DFT results

Crystal & Space group & Method & Result \\
\hline
hcp Mg & - & LAK & unit-cell volume (2 atoms) 44.52 Å³; volume per atom 22.26 Å³ \\
orthorhombic Pt$_{4}$ZnCuAl$_{2}$ & Cmmm, orthorhombic & HSEsol & unit cell volume 218.9 Å³; number of formula units Z 2 \\